r2SCAN+rVV10 with HSE06 band edges predicts that Si substituting for Ga (Si_Ga) in tetragonal GaAlSb2 (#122) (in the growth that favours it most) has a formation energy with Fermi level in mid gap of 0.93 eV.
r2SCAN+rVV10 gives tetragonal Ag2ZnGeTe4 (#82) a lattice thermal conductivity along a at 300 K by the Boltzmann equation in r2SCAN of 1.24 W/(m K), a lattice thermal conductivity along b at 300 K by the Boltzmann equation in r2SCAN of 1.24 W/(m K), a lattice thermal conductivity along c at 300 K by the Boltzmann equation in r2SCAN of 1.16 W/(m K), a free path beyond which half of the heat is carried at 300 K by the Boltzmann equation in r2SCAN of 45.2 nm, a mean lattice thermal conductivity with one isotope of each element at 300 K by the Boltzmann equation in r2SCAN of 1.22 W/(m K) and a share of the heat-carrying phonons' scattering that is by four-phonon collisions at 300 K by the Boltzmann equation in r2SCAN of 26.4 %.
HSE06 gives triclinic Bi6MgNb3O18 (#1) a sizes of the largest moments within atomic spheres (O) of 0.23 μB.
r2SCAN + spin-orbit coupling predicts that holes in NaCuZrS3 (Cmcm) (remark: The undoped crystal's own electrons and holes change the coefficient by 10 μV/K or more up to 10¹⁸ per cm³ at 600 K and up to 10¹⁹ at 900 K, and the second set's often at heavier doping and lower temperature too. Those values hang on the gap, and on giving electrons and holes the same relaxation time. r2SCAN usually makes a gap too narrow. HSE06 gives these bands a gap of 1.40 eV) has a highest power factor over relaxation time (300 K) of 9.6 ×10¹⁰ W/(m K² s), a highest power factor over relaxation time (600 K) of 18 ×10¹⁰ W/(m K² s) and a highest power factor over relaxation time (900 K) of 28 ×10¹⁰ W/(m K² s).
r2SCAN+rVV10 gives Rb6MgS4 (P63mc) a theoretical band gap of 2.24 eV.
r2SCAN+rVV10 with HSE06 band edges gives barium magnesium tungstate (100) (Fm-3m) on top of silicon (110) (Fd-3m), coincidence cell 2 a valence offset (film less substrate) of -3.57 eV and a conduction offset (film less substrate) of -0.402 eV.
r2SCAN+rVV10 predicts that amorphous tantalum hafnium zirconium oxide (Ta0.62Hf0.28Zr0.1O2.31) (remark: a learned potential made the glass) has a density of 7.819 g/cm³, a Young's modulus of 105.285 GPa, a mean coordination of the cations of 5.933, a mean bond length of 2.023 Å and a formation energy of -3.258 eV/atom.
r2SCAN predicts that monoclinic Na5SnP3 (#14) (at 300 K) has a lattice thermal conductivity within one 100 nm grain (a) of 0.85 W/(m K), a lattice thermal conductivity within one 100 nm grain (b) of 0.69 W/(m K) and a lattice thermal conductivity within one 100 nm grain (c) of 0.67 W/(m K).
r2SCAN predicts that orthorhombic CePd2Si (#62) has an electrons per atom (filled shells, Si 3p) of 2.9 and a band centre from the Fermi level (filled shells, Si 3p) of -3.29 eV.
r2SCAN+U gives triclinic Zn2Fe(PO4)2 (#2) a site moments (Fe) of 3.54 μB.
r2SCAN+U predicts that MnIn2PaO6 (R3) has a states at the Fermi level of 0.37 per eV per atom.
Experimentally, unstrained Ta (Im-3m) has an electron–phonon coupling constant of 0.68 (tunnelling). PBEsol predicts that cubic Ta (#229) (+4.5% shear strain between [110] and [001]) has an electron-phonon coupling constant λ of 1.036 and an electrons' mean free path at 300 K of 3.395 nm.
r2SCAN predicts that orthorhombic UFeB4 (#55) has a plasma frequency of 2.16 eV, a rms Fermi velocity of 1.82 ×10⁵ m/s, a resistivity times mean free path of 21.1 ×10⁻¹⁶ Ω m², a lowest plasma frequency of 1.88 eV, a highest plasma frequency of 2.57 eV and a resistivity times mean free path along best axis of 13.6 ×10⁻¹⁶ Ω m².
r2SCAN-L gives TaNb7AsP7 (P2) a density of states within about 0.4 eV of the Fermi level of 0.261 states/eV per atom.
r2SCAN predicts that monoclinic YMg9Au3 (#12) has a bulk modulus of 62 GPa.
r2SCAN gives tetragonal Na2NbPN4 (#82) a nearest neighbours (P–N) of 1.64 Å, a nearest neighbours (Nb–N) of 1.93 Å and a nearest neighbours (Na–N) of 2.47 Å.
r2SCAN with HSE06 band edges predicts that C substituting for O (C_O) in orthorhombic BaZnTe2O7 (#40) (site 4b at 0.25 0.48 0.97, in the growth that favours it most) (remark: further charges may be stable) has a formation energy with Fermi level in mid gap of 5.08 eV.
r2SCAN gives rhombohedral In3Al2NSb4 (#160) a volume of 28.6 Å³ per atom.
r2SCAN gives Pd substituting for Y in YVO4 (I41/amd) (1 in 8) a lattice constant a of 7.073 Å, a lattice constant c of 6.324 Å, a mean distance from the doped site to its 8 nearest neighbours of 2.362 Å and a change in volume per atom of -0.924 %.
r2SCAN with HSE06 band edges gives a vacancy on the Ga sublattice (V_Ga) in cubic Ga3AlP4 (#215) (in the growth that favours it most) a formation energy with Fermi level at valence band top (charge +3) of 1.70 eV, a formation energy with Fermi level at valence band top (charge +2) of 2.37 eV, a formation energy with Fermi level at valence band top (charge +1) of 2.75 eV, a formation energy with Fermi level at valence band top (charge 0) of 3.98 eV, a formation energy with Fermi level at valence band top (charge -1) of 4.43 eV and a formation energy with Fermi level at valence band top (charge -2) of 5.52 eV.
r2SCAN predicts that tetragonal FeCo2AlC (#123) has an electrons per atom (filled shells, Fe 3d) of 6.7, a band centre from the Fermi level (filled shells, Fe 3d) of -2.65 eV, an electrons per atom (filled shells, Co 3d) of 7.8, a band centre from the Fermi level (filled shells, Co 3d) of -2.20 eV, an electrons per atom (filled shells, Al 3p) of 2.4 and a band centre from the Fermi level (filled shells, Al 3p) of -4.04 eV.
HSE06 gives tetragonal Zn2CoO4 (#91) a sizes of the largest moments within atomic spheres (Co) of 1.02 μB.
r2SCAN+U gives monoclinic KIn2PuCl6 (#5) a theoretical band gap of 2.02 eV.
r2SCAN gives tetragonal Ti4CrMn5 (#123) a mean Bader basin volume (Ti) of 10.7 Å³, a mean Bader basin volume (Cr) of 13.4 Å³ and a mean Bader basin volume (Mn) of 16.7 Å³.
MS1 gives Sc4AsTe4 (C2/m) a volume of 26.8 Å³ per atom.
r2SCAN gives orthorhombic Ca3Mg4Rh4 (#71) a plasma frequency of 3.49 eV, a rms Fermi velocity of 4.82 ×10⁵ m/s, a resistivity times mean free path of 20.9 ×10⁻¹⁶ Ω m², a lowest plasma frequency of 2.97 eV, a highest plasma frequency of 4.13 eV and a resistivity times mean free path along best axis of 14.9 ×10⁻¹⁶ Ω m².
HSE06, on the structure from r2SCAN+U gives CoP2O6 (C2/c) an electronic permittivity in HSE06 of 2.67.
r2SCAN predicts that LaRhGa2Al4 (P4/mmm) has a colour CIELAB (L*) of 77, a colour CIELAB (a*) of 2, a colour CIELAB (b*) of 2 and a colour CIELAB (C*) of 3.
r2SCAN+rVV10 gives a-Ge-Sb-Se (34 at.% Sb and 32 at.% Se, balance Ge) (remark: a learned potential made the glass) a density of 5.39 g/cm³.
r2SCAN gives the (11-20) face of rhombohedral InGa4As2Sb3 (#160) (8.5 Å film) a surface ionization energy of 4.93 eV.
r2SCAN predicts that monoclinic KPuTiO5 (#15) has an energy above hull of 76 meV/atom, a cohesive energy of 5.84 eV/atom, a density of 5.32 g/cm³ and a formation energy with spin-orbit coupling of -3.009 eV/atom.
r2SCAN+U gives monoclinic FeAuO3 (#12) an electron effective mass of 1.10 electron masses.